DFT results

| formula | symmetry | method | result |
|---|---|---|---|
| CuRu$_5$V$_4$ | P4/mmm | r²SCAN | main component V$_{zz}$ of the EFG tensor at Cu 1.71 ×10²¹ V/m²; (V$_{xx}$ − V$_{yy}$)/V$_{zz}$ at the Cu site 0.00; unsigned quadrupole coupling constant (QCC) of Cu 9.09 MHz; Cu NQR frequency ν$_{NQR}$ (highest line) 4.54 MHz |
| Bi$_3$AsS$_6$ | Cmc2$_1$ | r²SCAN+rVV10 | main component V$_{zz}$ of the EFG tensor at As -12.4 ×10²¹ V/m²; (V$_{xx}$ − V$_{yy}$)/V$_{zz}$ at the As site 0.42; unsigned quadrupole coupling constant (QCC) of As 93.3 MHz; As NQR frequency ν$_{NQR}$ (highest line) 48.0 MHz |
| NbYbLa$_2$O$_6$ | P2$_1$/c | r²SCAN | main component V$_{zz}$ of the EFG tensor at La -13.0 ×10²¹ V/m²; (V$_{xx}$ − V$_{yy}$)/V$_{zz}$ at the La site 0.29; unsigned quadrupole coupling constant (QCC) of La 64.6 MHz; La NQR frequency ν$_{NQR}$ (highest line) 13.7 MHz; main component V$_{zz}$ of the EFG tensor at Nb -9.84 ×10²¹ V/m²; (V$_{xx}$ − V$_{yy}$)/V$_{zz}$ at the Nb site 0.06 |
| ZnBa$_3$P$_3$ | Cmce | r²SCAN+rVV10 | main component V$_{zz}$ of the EFG tensor at Zn 0.44 ×10²¹ V/m²; (V$_{xx}$ − V$_{yy}$)/V$_{zz}$ at the Zn site 0.06; unsigned quadrupole coupling constant (QCC) of Zn 1.29 MHz; Zn NQR frequency ν$_{NQR}$ (highest line) 0.388 MHz |